Computed values

CaRu4Sn6 in I-42m by r2SCAN meta-GGA -> imaginary part of the interband dielectric function at 3 eV 18, imaginary part of the interband dielectric function at 5 eV 11
Mg2Ag3In in C2/c by r2SCAN meta-GGA -> imaginary part of the interband dielectric function at 3 eV 7.4, imaginary part of the interband dielectric function at 5 eV 2.1
Y3Mg3CuZnAl in P-6 by r2SCAN meta-GGA -> imaginary part of the interband dielectric function at 3 eV 7.2, imaginary part of the interband dielectric function at 5 eV 6.7
VMo2Ir3 in Pmmm by r2SCAN meta-GGA -> imaginary part of the interband dielectric function at 0.5 eV 52, imaginary part of the interband dielectric function at 0.75 eV 28, imaginary part of the interband dielectric function at 1 eV 35, imaginary part of the interband dielectric function at 1.25 eV 38, imaginary part of the interband dielectric function at 1.5 eV 34, imaginary part of the interband dielectric function at 2 eV 35
Li5Sr2Ag5 in Pmmm by r2SCAN meta-GGA -> imaginary part of the interband dielectric function at 0.5 eV 94, imaginary part of the interband dielectric function at 0.75 eV 47, imaginary part of the interband dielectric function at 1 eV 26, imaginary part of the interband dielectric function at 1.25 eV 19, imaginary part of the interband dielectric function at 1.5 eV 12, imaginary part of the interband dielectric function at 2 eV 5.7
Sc2Cu2P3 in C2/m by r2SCAN meta-GGA -> imaginary part of the interband dielectric function at 3 eV 13, imaginary part of the interband dielectric function at 5 eV 8.3
Y8CTe3Se3 in R-3m by r2SCAN+rVV10 -> imaginary part of the interband dielectric function at 3 eV 3.7, imaginary part of the interband dielectric function at 5 eV 6.6
LaIrBN in P4/nmm by r2SCAN meta-GGA -> imaginary part of the interband dielectric function at 3 eV 12, imaginary part of the interband dielectric function at 5 eV 8.3
Rh5Ir6Zn in Immm by r2SCAN meta-GGA -> imaginary part of the interband dielectric function at 0.5 eV 255, imaginary part of the interband dielectric function at 0.75 eV 159, imaginary part of the interband dielectric function at 1 eV 109, imaginary part of the interband dielectric function at 1.25 eV 79, imaginary part of the interband dielectric function at 1.5 eV 58, imaginary part of the interband dielectric function at 2 eV 35
Sc6C2AsSe3 in C2/m by r2SCAN meta-GGA -> imaginary part of the interband dielectric function at 0.5 eV 2.6, imaginary part of the interband dielectric function at 0.75 eV 0.80, imaginary part of the interband dielectric function at 1 eV 0.95, imaginary part of the interband dielectric function at 1.25 eV 1.2, imaginary part of the interband dielectric function at 1.5 eV 1.3, imaginary part of the interband dielectric function at 2 eV 8.7
Sr4Mg3Zn2 in C2/m by r2SCAN meta-GGA -> imaginary part of the interband dielectric function at 3 eV 5.0, imaginary part of the interband dielectric function at 5 eV 2.0
Mg4Ni3Rh in R-3m by r2SCAN meta-GGA -> imaginary part of the interband dielectric function at 0.5 eV 66, imaginary part of the interband dielectric function at 0.75 eV 52, imaginary part of the interband dielectric function at 1 eV 39, imaginary part of the interband dielectric function at 1.25 eV 30, imaginary part of the interband dielectric function at 1.5 eV 24, imaginary part of the interband dielectric function at 2 eV 12
Ni2Al2Si in Pmmn by r2SCAN meta-GGA -> imaginary part of the interband dielectric function at 0.5 eV 32, imaginary part of the interband dielectric function at 0.75 eV 21, imaginary part of the interband dielectric function at 1 eV 18, imaginary part of the interband dielectric function at 1.25 eV 19, imaginary part of the interband dielectric function at 1.5 eV 11, imaginary part of the interband dielectric function at 2 eV 6.8
Au2InBi in Pmmn by r2SCAN meta-GGA -> imaginary part of the interband dielectric function at 0.5 eV 102, imaginary part of the interband dielectric function at 0.75 eV 90, imaginary part of the interband dielectric function at 1 eV 57, imaginary part of the interband dielectric function at 1.25 eV 47, imaginary part of the interband dielectric function at 1.5 eV 38, imaginary part of the interband dielectric function at 2 eV 18
ZrMn2Ni9 in P4/mmm by r2SCAN meta-GGA -> imaginary part of the interband dielectric function at 0.5 eV 63, imaginary part of the interband dielectric function at 0.75 eV 46, imaginary part of the interband dielectric function at 1 eV 52, imaginary part of the interband dielectric function at 1.25 eV 33, imaginary part of the interband dielectric function at 1.5 eV 26, imaginary part of the interband dielectric function at 2 eV 34
Ti3Pd5 in P4/mmm by r2SCAN meta-GGA -> imaginary part of the interband dielectric function at 0.5 eV 76, imaginary part of the interband dielectric function at 0.75 eV 28, imaginary part of the interband dielectric function at 1 eV 16, imaginary part of the interband dielectric function at 1.25 eV 15, imaginary part of the interband dielectric function at 1.5 eV 12, imaginary part of the interband dielectric function at 2 eV 18